* tetragonal Ba2 Se1 Te1 in P4/mmm: DFT (r2SCAN) unit-cell volume 139.9 Å³, number of formula units Z 1